crystal & space group & theory & remark & result & lab value \\
\hline
ZnGa2GeN4 & I-42m & r2SCAN & - & zinc phonon band centre 192 1/cm; gallium phonon band centre 240 1/cm; germanium phonon band centre 284 1/cm; nitrogen phonon band centre 600 1/cm & - \\
Sr6SnSiO2 & P4/mmm, #123 & HSE06 & - & calculated Eg (direct) 0.228 eV & - \\
LaBi5O9 & Cm & r²SCAN with spin–orbit coupling & - & thermoelectric power of the undoped crystal along its lowest-resistivity direction at 900 K -142 uV/K; Seebeck coefficient S of the undoped material at 900 K along the axis of second-highest conductivity -981 uV/K; undoped Seebeck coefficient along the third-best conducting direction at 900 K -882 uV/K & - \\
scheelite-type SrMoO4 & I41/a, #88 & HSE06, of the electrons alone, at long wavelengths & - & birefringence δ 0.001; refractive index (RI) 1.808 & refractive index = 1.91 (at 589 nm) \\
TbH2Br & R-3m & r²SCAN+rVV10 & without LO-TO splitting & ω_max(Γ) 1264 1/cm & - \\
SrCaAgZn & Amm2, #38 & r2SCAN & - & Zn quadrupolar coupling constant CQ (absolute value) 8.53 MHz; highest NQR transition frequency for Zn 2.38 MHz & - \\
Ti2MnIr2AgAl2 & P-4m2 & r2SCAN & - & Ag 4d electron count per atom (filled states) 9.7; occupied Ag 4d band center relative to the Fermi level -6.15 eV; Al 3p electron count per atom (filled states) 2.5; occupied Al 3p band center relative to the Fermi level -3.89 eV & - \\
Ni2RhSi2 & C2/m, #12 & r2SCAN & - & Vzz(Rh) 4.41 ×10²¹ V/m²; EFG asymmetry parameter η at the Rh site 0.46 & - \\